## Ca2InSbN4 in Pmn21
hybrid DFT (HSE06) results
calculated bandgap energy: 2.0 eV

## Pd5FeV2 in #139, constrained to the Co2FePd5 lattice
DFT (r2SCAN) results
remark: doubtful: the run may have ended in a false, metastable or unconverged electronic or spin state; without LO-TO splitting
ω_max(Γ): 257 cm⁻¹

## C32H26N2O4 in P-1
r2SCAN+D3(BJ) results
remark: doubtful: the cell isn't fully relaxed
bulk modulus K: 14 GPa

## ZnSn0.5Si0.5As2 in #122, randomly mixed alloy
r2SCAN+rVV10 results
mean nearest-neighbor Sn–As bond distance: 2.59 Å
mean nearest-neighbor Si–As bond distance: 2.38 Å

## NiCu3Ru4P4 in #215
SevenNet-0 (machine-learned potential) results
volume per atom: 14 Å3/atom

## MnAgTe4 in #12
r2SCAN+rVV10 results
volume per atom: 27 Å3/atom

## AlF3(10-14) deposited on TiAl(101)
r2SCAN+rVV10 results
remark: an idealized interface; this method failed its lab check
frozen-ion A/C of the interface: 0.0 m²/F
clamped-ion equivalent oxide thickness change ΔEOT: 0.0 Å

## Sn2K2Si2O7 in #164
r2SCAN shifted to the HSE06 gap results
ordinary index no at 589 nm (E ⊥ c): 2.03
index of refraction along c at a wavelength of 589 nm: 1.82

## Mo4WNb3 in #123
hybrid DFT (HSE06) results
lowest optical phonon frequency at Γ (imaginary shown as negative): 59.76 cm⁻¹

## NaTlBr2 in R-3m
r2SCAN+rVV10 results
electron DOS effective mass: 1.2 m_0
effective density of states for electrons at T = 300 K: 3.3e+19 cm^-3
gap to the next-higher conduction band: 2.20 eV
mh*: 0.76 m_0
effective hole mass for density of states calculations: 0.96 m_0
effective density of states in the valence band at 300 K: 2.4e+19 cm^-3

## InCuMg2 in #38
DFT (r2SCAN) results
real part of the dielectric constant at a wavelength of 633 nm: -22
Im(ε) at 633 nm: 25

## ordered BaMg0.5Cd1.5Ge2 in #21, -0.5% equibiaxial strain in (001)
PET-OMAD-S (machine-learned potential) results
lowest optical phonon frequency at Γ (imaginary shown as negative): 32.62 cm⁻¹

## AuNi2La in #51
DFT (r2SCAN) results
ωp: 3.24 eV
root mean square (RMS) electron velocity on the Fermi surface: 3.87 ×10⁵ m/s
electrical resistivity times electron MFP: 19.6 ×10⁻¹⁶ Ω m²
lowest free-carrier plasma energy: 3.19 eV
largest principal plasma frequency: 3.26 eV
product of bulk resistivity and mean free path (ρ0λ) along the optimal axis: 18.6 ×10⁻¹⁶ Ω m²

## PdBiSbO6 in #163, 600 K
DFT (r2SCAN) results
median mean free path of heat carriers: 11 nm
thermal-conductivity-weighted median phonon group velocity: 2.3 km s⁻¹
median lifetime of heat-carrying phonons: 5.5 ps

## ZrAs on AlN(0001)
DFT (r2SCAN) results
γ_int: 2.15 J/m2

## Hf2Pt2Cu2InAl in P-4m2
DFT (r2SCAN) results
interband ε2 at 3 eV: 14
interband ε2 at 5 eV: 13